Simulation summary

| Compound | Method | Remark | Result |
|---|---|---|---|
| Mo₀.₂₅W₀.₇₅Te₂/WTeS heterobilayer | r²SCAN+rVV10 with HSE06 band edges | this method failed a lab check: barrier for holes | valence band discontinuity ΔEv (positive if higher in WTeS) -1.119 eV |
| CH/MoS₂ heterobilayer | r²SCAN+rVV10 with HSE06 band edges | this method failed a lab check: barrier for holes | valence band discontinuity ΔEv (positive if higher in MoS₂) -0.852 eV |
| ZrSe₂/WS₂ heterobilayer | r²SCAN+rVV10 with HSE06 band edges | this method failed a lab check: barrier for holes | valence band discontinuity ΔEv (positive if higher in WS₂) 0.117 eV |
| CH/ZrSSe heterobilayer | r²SCAN+rVV10 with HSE06 band edges | unreliable, as it has next to no gap; this method failed a lab check: barrier for holes | valence band discontinuity ΔEv (positive if higher in ZrSSe) -0.564 eV |
| HfSe₃/PtTe₂ heterobilayer | r²SCAN+rVV10 with HSE06 band edges | unreliable, as it has next to no gap; this method failed a lab check: barrier for holes | valence band discontinuity ΔEv (positive if higher in PtTe₂) 0.918 eV |
| Mo0.25W0.75S2 on WSTe | r²SCAN+rVV10 with HSE06 band edges | this method failed a lab check: barrier for holes | valence band discontinuity ΔEv (positive if higher in WSTe) 1.294 eV |
| PtTeSe/PtSeTe heterobilayer | r²SCAN+rVV10 with HSE06 band edges | this method failed a lab check: barrier for holes | valence band discontinuity ΔEv (positive if higher in PtSeTe) 0.555 eV |
| PtSeTe/HfNI heterobilayer | r²SCAN+rVV10 with HSE06 band edges | this method failed a lab check: barrier for holes | valence band discontinuity ΔEv (positive if higher in HfNI) -0.438 eV |
| PtSeTe/PdSe₂ heterobilayer | r²SCAN+rVV10 with HSE06 band edges | this method failed a lab check: barrier for holes | valence band discontinuity ΔEv (positive if higher in PdSe₂) -1.029 eV |